DFT results

* La2ZnGa10 (I4/mmm), (101) surface, ending in Ga over Ga, Ga, Ga and La: r2SCAN work function 4.2 eV
* CoTcZr₂ (110) (Fm3̄m, cubic): r2SCAN work function 4.2 eV
* Ti₃GeN₂ (101̄0) (P6₃/mmc, hexagonal): r2SCAN work function 3.3 eV
* Ga₃Sr₂ (001) (Cmcm, orthorhombic), 6.5 Å film: r2SCAN+D3(BJ) work function 3.0 eV